When Cu₂Na₂Se₄Zr (No. 12) is calculated with r2SCAN meta-GGA, the ε_2 at 3 eV excluding the intraband (Drude) term is 4.4 and the ε_2 at 5 eV excluding the intraband (Drude) term is 9.0.

We ran r2SCAN meta-GGA on CeAcVN4 (Cmcm) and found that its formation energy per atom is -1.39 eV per atom.

When barium aluminate (No. 166) is calculated with r2SCAN meta-GGA, the computed VBM–CBM gap is 4.22 eV. Experimentally, BaAl2O4 (P63) has a band gap of 5.8 eV (approximate).

When the (001) surface of Bi3VO7 (P-1) (ending in Bi over O, from the bulk band edges) is calculated with HSE06 hybrid DFT, the E_vac − E_VBM is 6.62 eV.

We ran DFT (PBEsol) on the (010) surface of Rb2CaZn2S4 (C2/m) (4.0 Å film) and found that its computed VBM–CBM gap is 2.63 eV.

When GeLa₂Pt₃ (No. 25) is calculated with r2SCAN meta-GGA, the ρλ figure of merit along the worst transport axis is 25.1 ×10⁻¹⁶ Ω m².

When C₁₂H₄Cl₈CrN₂ (No. 15) is calculated with r²SCAN+rVV10, the formation energy per atom is -0.15 eV per atom.

We ran r2SCAN meta-GGA on Ag₂CaP (No. 8) and found that its lowest zone-center optical phonon frequency (negative if imaginary) is 48.38 cm-1.

We ran HSE06+D3 on Rh(CO2)(CO3) (P3) and found that its formation energy per atom is -1.15 eV per atom.

We ran r2SCAN meta-GGA on barium selenate (No. 14) and found that its n-type DOS effective mass is 0.56 m₀, its effective DOS N_c (T = 300 K) is 1.1e+19 cm^-3, its energy offset of the second conduction band from the first is 0.87 eV, its hole eff. mass is 8.6 m₀, its m*_DOS,h is 7.9 m₀ and its effective density of states in the valence band at 300 K is 5.6e+20 cm^-3.

We ran r2SCAN meta-GGA on In₆SnSr (No. 65) and found that its electron occupation of the 5p subshell per tin atom is 2.6 and its occupied Sn 5p band centre relative to E_F is -2.79 eV.

When BaNiF6 (R-3m) is calculated with r²SCAN+U, the shear modulus μ is 26 GPa and the tensile modulus is 67 GPa.